Crystal	Symmetry	Functional	Remark	Result
NaBa3Mg8(PO4)8	P-1, no. 2	r2SCAN0	the magnetic order is undecided	magnetic moment 1.00 μB per formula unit
Hf4ReOs4Sn	R-3m	DFT (r2SCAN)	-	total magnetic moment 0.00 μB per formula unit
Mn3PdF8	R-3, no. 148	hybrid DFT (HSE06)	-	total magnetic moment per formula unit 13.00 μB
CaAl2O4	P2/c, no. 13	DFT (r2SCAN)	-	magnetic moment per formula unit 0.00 μB
Ru2ZnIn4Sn	P42/m, no. 84	hybrid DFT (HSE06)	-	magnetic moment 0.00 μB/formula unit
VPt3S3Se5	P3m1, no. 156	rVV10	another spin order may be lower	total spin moment per formula unit 1.16 μB
Hf6C5O	C2/m, no. 12	DFT (r2SCAN)	-	net magnetic moment 0.00 μB per formula unit
MnFe2Si	Fm-3m	DFT (LDA)	other calculations of this phase find no net moment	magnetic moment 3.00 μB/formula unit
Mn9Co4Po3	Cmmm, no. 65	DFT (r2SCAN)	the magnetic order is undecided	total spin moment 0.00 μB per formula unit
Ca3Sc2Ti3O12	Ia-3d	DFT (r2SCAN)	-	magnetic moment 0.00 μB per formula unit
Cu2NiAl	Pmma, no. 51	DFT (r2SCAN)	-	net moment 0.00 μB/formula unit
SnSeS	P-3m1	r2SCAN+rVV10	-	magnetic moment 0.00 μB per formula unit
VNbO4	P-4m2, no. 115	WC	another spin order may be lower	net moment per formula unit 1.95 μB
Li3Cu4CoO8	C2/m, no. 12	DFT (r2SCAN)	-	total magnetic moment per formula unit 1.65 μB
Sc7N	R-3m, no. 166	DFT (r2SCAN)	-	net moment 0.37 μB per formula unit
MnPt2	I41/amd, no. 141	DFT (r2SCAN)	-	net moment 0.00 μB per formula unit
LaNiTe	P63/mmc, no. 194	DFT (PBE)	-	magnetic moment 0.00 μB per formula unit
Ga37As34	P3m1, no. 156	r2SCAN+rVV10	-	magnetic moment per formula unit 0.00 μB
Ta2Co3OsBe2	Pn-3m, no. 224	DFT (r2SCAN)	-	net magnetic moment 0.00 μB per formula unit
Sr2TiReO6	Fm-3m, no. 225	DFT (PBEsol)	-	total magnetic moment 0.23 μB per formula unit
B2 GdRh	-	DFT (LDA)	in its own antiferromagnetic order	total spin moment 0.00 μB per formula unit
Te9S	P3121, no. 152	DFT (r2SCAN)	-	net magnetic moment 0.00 μB/formula unit
K4ZnBeO4	I222, no. 23	DFT (r2SCAN)	-	magnetic moment 0.00 μB/formula unit
ScWF6	P4/m, no. 83	DFT (r2SCAN)	-	total magnetic moment per formula unit 0.00 μB
HfMo2SnO8	P-4m2, no. 115	DFT (PBE)	another spin order may be lower	total spin moment per formula unit 3.98 μB
CsK2As	Fm-3m, no. 225	r2SCAN+rVV10	-	net moment per formula unit 0.00 μB
CaNiMoO4(O2)	P-1, no. 2	r2SCAN+U	-	total spin moment per formula unit 0.00 μB
Ca2MnIr3Si4	P-4m2, no. 115	DFT (r2SCAN)	-	total magnetic moment 0.00 μB per formula unit
DyMnGe	Pnma, no. 62	DFT (r2SCAN)	4f moments left out	net magnetic moment per formula unit 0.00 μB
TiFe4In	F-43m, no. 216	r2SCAN+rVV10	doubtful	magnetic moment 7.56 μB per formula unit
Nb2VFe9	P63mc, no. 186	DFT (PBE)	another spin order may be lower	net magnetic moment 12.98 μB/formula unit
Cr5Ir2Si	Pmm2	DFT (PBE)	-	net moment 0.00 μB/formula unit